First-principles data

* rhombohedral Y3ScO6 (R-3), Sc 2p core level, reference: scandium, in space group 194: DFT (r2SCAN) binding energy with respect to the top of the valence band 398.20 eV, ΔBE -0.10 eV, initial-state shift -2.88 eV, screening contribution to ΔEB 2.79 eV